Calculated properties

Mg6SeS5 (C2/m) (at 300 K) was studied in r2SCAN, where its cutoff frequency for 50% of the phonon heat transport in 100 nm grains equals 103 cm-1 and its cutoff frequency for 90% of the phonon heat transport in 100 nm grains equals 253 cm-1.
Within r2SCAN+rVV10, MnGaAlSe4 (I-4) (temperature: 300 K) is found to have a cutoff frequency for 50% of the phonon heat transport in 100 nm grains of 48 cm-1 and a cutoff frequency for 90% of the phonon heat transport in 100 nm grains of 104 cm-1.
Within r2SCAN, YScO2Te (P21/m) (temperature: 300 K) is found to have a cutoff frequency for 50% of the phonon heat transport in 100 nm grains of 84 cm-1 and a cutoff frequency for 90% of the phonon heat transport in 100 nm grains of 346 cm-1.
Within r2SCAN, Ca3N2 (R-3c) (at 300 K) is found to have a cutoff frequency for 50% of the phonon heat transport in 100 nm grains of 106 cm-1 and a cutoff frequency for 90% of the phonon heat transport in 100 nm grains of 259 cm-1.
cubic Ni-I boracite (Ni3B7O13I) (temperature: 300 K) was studied in r2SCAN+U, where its cutoff frequency for 50% of the phonon heat transport in 100 nm grains equals 191 cm-1 and its cutoff frequency for 90% of the phonon heat transport in 100 nm grains equals 697 cm-1.
Within r2SCAN+rVV10, Sr5Te4Se (I4/mmm) (temperature: 300 K) is found to have a cutoff frequency for 50% of the phonon heat transport in 100 nm grains of 63 cm-1 and a cutoff frequency for 90% of the phonon heat transport in 100 nm grains of 103 cm-1.